* In4Sb3Bi (#215), ε_biax = +4.5% in the (001) plane, all other strains zero: r2SCAN meta-GGA lowest zone-center optical phonon frequency (negative if imaginary) 39.11 cm⁻¹
* amorphous Si20Te80: HSE06 hybrid DFT (remark: a learned potential made the glass) calculated band gap excluding tail states 1.496 eV
* cesium hexabromotungstate(IV) (Cs2WBr6) (#225): DFT (PBEsol) G_Hill 6.70 GPa, polycrystalline Young's modulus (Hill) 17.07 GPa, C11 19.01 GPa, C12 9.38 GPa, C44 8.35 GPa, Poisson's ratio (Hill) 0.274
* GaTi4N2S (#187): r2SCAN meta-GGA ρλ along the worst axis 29.8 ×10⁻¹⁶ Ω m²